Computed values

BaTiN₂ in P4/nmm, tetragonal, at 600 K by r²SCAN => intragrain lattice thermal conductivity along a for a grain size of 100 nm 4.2 W m-1 K-1, intragranular κ_lat along the b axis (grain size 100 nm) 4.2 W m-1 K-1, κL along c in a single 100 nm grain 2.4 W m-1 K-1